First-principles data

r2SCAN+rVV10 predicts that TmIn3(100) [Pm-3m] grown on LiAlSi(110) [F-43m] (remark: this method failed a lab check: work of separation) has an ideal work of separation of 1.38 J/m^2. CAM-B3LYP predicts that TeAsI in P21/m (+1.2% biaxial strain in the (100) plane) has a theoretical lowest direct band-gap energy E_dir of 3.461 eV. r2SCAN predicts that CaH4P2O8 in P-1 has a second-order elastic constant C11 of 65.7 GPa, a second-order elastic constant C12 of 12.9 GPa, a second-order elastic constant C13 of 32.6 GPa, a second-order elastic constant C22 of 40.7 GPa, a second-order elastic constant C23 of 14.6 GPa and a second-order elastic constant C33 of 55.3 GPa. r2SCAN + spin-orbit coupling gives positive charge carriers (holes) in Sn3SeS2 in P-3m1 (remark: The undoped crystal's own electrons and holes change the coefficient by 10 μV/K or more up to 10¹⁹ per cm³ at 300 K, up to 10²⁰ at 600 K and up to 10²⁰ at 900 K, and the second set's often at heavier doping and lower temperature too. Those values, of which some even have their sign reversed, hang on the gap, and on giving electrons and holes the same relaxation time. r2SCAN usually makes a gap too narrow. HSE06 gives these bands a gap of 0.16 eV) a 300 K Seebeck coefficient when doped to 1e+19 carriers per cubic centimeter of 251 uV/K, a 300 K Seebeck coefficient when doped to 1e+20 carriers per cubic centimeter of 90 uV/K and a 300 K Seebeck coefficient when doped to 1e+21 carriers per cubic centimeter of 42 uV/K. r2SCAN gives ScSbSe in P4/nmm a DOS near EF (about ±0.2 eV) of 0.408 states/eV per atom. r2SCAN+U+rVV10 gives CsFe2Br8 in C2/m a number of electrons in occupied 5p states per Cs atom of 6.0, an occupied Cs 5p band centre relative to EF of -6.68 eV, a number of electrons in occupied 3d states per Fe atom of 5.9, an occupied Fe 3d band centre relative to EF of -5.48 eV, a number of electrons in occupied 4p states per Br atom of 5.4 and an occupied Br 4p band centre relative to EF of -1.49 eV. HSE06 predicts that PbMg2ZnSeTe3 in Amm2 has a min. optical phonon freq. at Γ (imag. as negative) of 41.02 cm-1. r2SCAN with HSE06 band edges predicts that an YAs/AlSb(110) Schottky contact (remark: this method failed a lab check: a barrier's change between two contacts on one III–V crystal; this method failed a lab check: a barrier's change between two nitrides or other such compounds on Si or Ge) has an electron injection barrier of 1.18 eV and a hole injection barrier of 0.392 eV.